Calculated properties

CaY3Mg4 [No. 123] by r2SCAN -> real part of the dielectric constant at a wavelength of 633 nm -3.3, imaginary part of the relative permittivity at 633 nm 14
Ca2Pd4GeSb3 [P-4m2] by r2SCAN -> real part of the dielectric constant at a wavelength of 633 nm -8.1, imaginary part of the relative permittivity at 633 nm 8.6
Mg2IrP [No. 38] by r2SCAN -> real part of the dielectric constant at a wavelength of 633 nm -2.8, imaginary part of the relative permittivity at 633 nm 16
Sc6IrGe2 [P-62m] by r2SCAN -> real part of the dielectric constant at a wavelength of 633 nm 2.7, imaginary part of the relative permittivity at 633 nm 12
YRu2Zn2C [No. 123] by r2SCAN -> real part of the dielectric constant at a wavelength of 633 nm 2.7, imaginary part of the relative permittivity at 633 nm 18
TiTaW2 [F-43m] by r2SCAN -> real part of the dielectric constant at a wavelength of 633 nm 3.8, imaginary part of the relative permittivity at 633 nm 19
Te [No. 12] by r2SCAN+rVV10 -> real part of the dielectric constant at a wavelength of 633 nm -36, imaginary part of the relative permittivity at 633 nm 9.9
CaZnGa6 [No. 123] by r2SCAN -> real part of the dielectric constant at a wavelength of 633 nm -4.9, imaginary part of the relative permittivity at 633 nm 27
V4W2Al3C3 [C2/c] by r2SCAN -> real part of the dielectric constant at a wavelength of 633 nm 3.4, imaginary part of the relative permittivity at 633 nm 14
ScTa2Ir9 [No. 123] by r2SCAN -> real part of the dielectric constant at a wavelength of 633 nm 15, imaginary part of the relative permittivity at 633 nm 21
HfCrCo4 [F-43m] by r2SCAN -> real part of the dielectric constant at a wavelength of 633 nm -2.4, imaginary part of the relative permittivity at 633 nm 27
Y3Au2Al4 [No. 12] by r2SCAN -> real part of the dielectric constant at a wavelength of 633 nm -4.2, imaginary part of the relative permittivity at 633 nm 15